Formula	Symmetry	Theory	Mean electron mass [m_e]
PbTcO4Br	C2/m	r²SCAN+rVV10	3.00